Simulation summary

## NiRuGa₂ [P4/mmm]
r2SCAN meta-GGA results
cell volume V (4 atoms): 51.04 Å³

## K4In13Bi10 [I-43m]
r2SCAN+rVV10 results
conventional cell volume: 1955 Å³
number of formula units Z: 2

## BaSr(O2)2 [C2/m]
r2SCAN0 results
volume of the conventional unit cell (12 atoms): 182.2 Å³
volume per atom: 15.18 Å³

## Li₂SrSiS₄ [I4̄2m]
r2SCAN+rVV10 results
unit cell volume: 322.9 Å³
number of formula units Z: 2

## Zr₅Ga₂C₃ [R3̄m]
r2SCAN+rVV10 results
unit cell volume (hexagonal axes, Z = 3): 483.9 Å³
volume per atom: 16.13 Å³

## EuHg₃ [P6₃/mmc]
r2SCAN meta-GGA results
unit-cell volume: 211.2 Å³
number of atoms in the cell: 8

## VCl2I2 [Cmmm]
r2SCAN+D3(BJ) results
unit cell volume (Z = 2): 288.4 Å³

## HfS₂ [Fd3̄m]
DFT (PBEsol) results
unit cell volume: 1059 Å³
number of formula units Z: 16
volume per atom: 22.06 Å³

## TaSi₃C₄ [Amm2]
GFN1-xTB (tight binding) results
unit cell volume (Z = 2): 190.7 Å³

## ZrVRu2 [P4/mmm]
MACE-MPA-0 (machine-learned potential) results
volume of the conventional unit cell: 62.61 Å³
number of atoms in the cell: 4
volume per atom: 15.65 Å³

## SrMgS2 [P4/mmm]
DFT (PBEsol) results
conventional cell volume: 90.88 Å³
number of atoms in the cell: 4
volume per atom: 22.72 Å³

## CuAlSe₂ [R3m]
DFT (PBEsol) results
unit-cell volume (hexagonal axes, Z = 3): 259.2 Å³

## Mg₃Sc₃Rh₂ [P6̄2m]
MS-PBEl results
unit cell volume: 161.5 Å³
number of atoms in the cell: 8

## zinc-blende WN
DFT (PBE) results
conventional cell volume: 100.3 Å³
number of atoms in the cell: 8
volume per atom: 12.54 Å³

## rock-salt SnS
DFT (PBE) results
cell volume (8 atoms): 198.8 Å³

## Sc₃Os₂Au [P4/mmm]
r2SCAN meta-GGA results
volume of the unit cell (6 atoms): 103.8 Å³
volume per atom: 17.30 Å³